DFT results

Within EAM (force field), NiTa3 (space group Pm-3n, #223) is found to have a unit cell volume of 132.3 Å³, a number of atoms in the cell of 8 and a volume per atom of 16.54 Å³.
Within r2SCAN, PdTi4 (space group I4/mmm, #139) is found to have a unit cell volume (10 atoms) of 164.6 Å³ and a volume per atom of 16.46 Å³.
Al2Rb2Se3S (space group Pm, #6) was studied in MACE-MPA-0 (machine-learned potential), where its unit-cell volume (8 atoms) equals 275.7 Å³.
Zr3PtS2Se6 (space group P2/m) was studied in rev-vdW-DF2, where its unit cell volume equals 282.4 Å³ and its number of atoms in the cell equals 12.
Within r2SCAN, GaPdHo (space group Pnma, #62) is found to have a volume of the conventional unit cell (12 atoms) of 230.3 Å³ and a volume per atom of 19.19 Å³.
HgMgLi4 (space group P-3m1, #164) was studied in r2SCAN, where its volume of the conventional unit cell equals 109.0 Å³, its number of formula units Z equals 1 and its volume per atom equals 18.16 Å³.
Within PBEsol, PdCoGeSi (space group Pmn21, #31) is found to have a unit-cell volume of 108.8 Å³, a number of atoms in the cell of 8 and a volume per atom of 13.60 Å³.
MoV2Ge2 (space group P4/mbm, #127) was studied in r²SCAN+D3(BJ)-ATM, where its volume of the conventional unit cell equals 142.2 Å³ and its number of atoms in the cell equals 10.
RhMgSb (space group F-43m, #216) was studied in r2SCAN, where its cell volume V (Z = 4) equals 238.4 Å³.
Within PBE, AlYLa2O6 (space group P4/mmm, #123) is found to have a unit cell volume (10 atoms) of 136.4 Å³.
full-Heusler MnCo2Si was studied in PBE+D3, where its unit cell volume equals 173.1 Å³ and its number of atoms in the cell equals 16.
Within PET-MAD-S 1.6 (machine-learned potential), ScZn3 (space group P63/mmc) is found to have a unit cell volume of 129.0 Å³ and a number of atoms in the cell of 8.
Within PBE, titanium dioxide (space group P3121, #152) is found to have a cell volume (Z = 3) of 181.4 Å³ and a volume per atom of 20.15 Å³.
Within r²SCAN+rVV10, Ga2Pd2ScLa (space group P-3m1, #164) is found to have a conventional cell volume (6 atoms) of 118.9 Å³ and a volume per atom of 19.81 Å³.
CoRh4V4 (space group I4/mmm, #139) was studied in r²SCAN+rVV10, where its volume of the unit cell equals 233.8 Å³ and its number of formula units Z equals 2.
SrCaAg (space group I4mm) was studied in r2SCAN, where its volume of the conventional unit cell (Z = 2) equals 204.6 Å³ and its volume per atom equals 34.10 Å³.